We ran r2SCAN meta-GGA on Cr₂Mo₃V₄ in C2/m, monoclinic and found that its V 3d contribution to N(E_F) in states per eV per V atom is 0.76, its Mo 4d contribution to N(E_F) in states per eV per Mo atom is 0.33 and its Cr 3d contribution to N(E_F) in states per eV per Cr atom is 0.52.

We ran r²SCAN+D3(BJ) on F₄Ta in I4/mmm, tetragonal and found that its near-Fermi-level density of states (DOS, window half-width ≈ 0.2 eV) is 0.387 states/eV per atom.

When Mg₂Pt₉Y in R3̄m, rhombohedral is calculated with r2SCAN meta-GGA, the real relative permittivity (n² − k²) at 633 nm is -12 and the absorptive part ε_2 of the complex permittivity for 633 nm light is 25.

We ran r²SCAN+rVV10 on AgPu₂Rb₃Se₆ in C2/m, monoclinic and found that its ΔE_f is -1.39 eV atom⁻¹.

We ran r2SCAN meta-GGA on the neutral B vacancy (V_B) in B₂Fe₃U in P6/mmm, hexagonal (vs. pure elements, 36 atoms/cell) (remark: doubtful: it includes the strain energy of another functional's geometry) and found that its formation energy E_f is 2.69 eV.

When Cu2Ga2TeS3 in C2 is calculated with r2SCAN meta-GGA, the electron Fröhlich parameter α_e is 0.198, the electron polaron binding energy E_p is 7.4 meV, the electron polaron mass is 0.16 mₑ, the Frohlich coupling strength for holes is 0.376, the polaron binding energy for holes is 14 meV and the average longitudinal optical (LO) phonon energy is 37 meV.

When PdRhTe6 in R-3 is calculated with r²SCAN+rVV10, the imaginary dielectric function ε_2 (interband only) at 3 eV is 14 and the imaginary dielectric function ε_2 (interband only) at 5 eV is 3.6.

We ran HSE06 hybrid DFT on the O–vacancy complex (O_N–V_Ga) in alpha-GaN (remark: shallow levels aren't counted) and found that its maximum stable defect charge q is 1 e and its q_min (most negative stable charge) is -2 e.

When FeAl2Se3S in P1 is calculated with r2SCAN meta-GGA, the band center ε_3p − E_VBM of occupied S states is -3.69 eV.

We ran r2SCAN meta-GGA on La2Cu7Ga3 in P2/m and found that its imaginary dielectric function ε_2 (interband only) at 0.5 eV is 87, its imaginary dielectric function ε_2 (interband only) at 0.75 eV is 56, its imaginary dielectric function ε_2 (interband only) at 1 eV is 35, its imaginary dielectric function ε_2 (interband only) at 1.25 eV is 28, its imaginary dielectric function ε_2 (interband only) at 1.5 eV is 20 and its imaginary dielectric function ε_2 (interband only) at 2 eV is 13.

When Ce6Mg23As in Fm-3m is calculated with r2SCAN meta-GGA, the R(450 nm) is 60 %, the R(550 nm) is 58 %, the R(633 nm) is 61 % and the R(650 nm) is 61 %.

When conduction electrons in Ag₂S₃Si in Cmc2₁, orthorhombic is calculated with r²SCAN with spin–orbit coupling, the Seebeck coefficient α for a doping density of 1e+18/cm³ at 600 K is -411 uV/K, the Seebeck coefficient α for a doping density of 1e+19/cm³ at 600 K is -221 uV/K and the Seebeck coefficient α for a doping density of 1e+20/cm³ at 600 K is -76 uV/K.

When Mo₂Ta₃Ti in P4/mmm, tetragonal is calculated with r2SCAN meta-GGA, the electric field gradient V_zz at Ti is -0.42 ×10²¹ V/m², the asymmetry parameter η of the Ti EFG tensor is 0.00, the absolute value of the nuclear quadrupole coupling constant of titanium is 2.49 MHz and the position of the highest-frequency peak in the titanium NQR spectrum is 0.534 MHz.

When Ba₄NTe in C2/c, monoclinic is calculated with r²SCAN+rVV10, the tellurium 5p occupation number per atom is 5.3 and the centroid of the occupied Te 5p PDOS (E_F = 0) is -3.45 eV.

We ran r2SCAN meta-GGA on Al₃Cu₂Hf₃Ir in P6̄2m, hexagonal and found that its rigidity modulus is 79.1 GPa, its modulus of elasticity is 202 GPa, its transverse contraction ratio is 0.28, its density is 10.5 g/cc, its inverse volume compressibility is 153 GPa and its universal anisotropy index (5G_V/G_R + K_V/K_R − 6) is 0.54.

We ran r²SCAN+rVV10 with HSE06 band edges on interstitial H in Mg3CdTe4 in P-4m2 (in the growth that favours it most) and found that its formation energy with the Fermi level at midgap is 2.00 eV.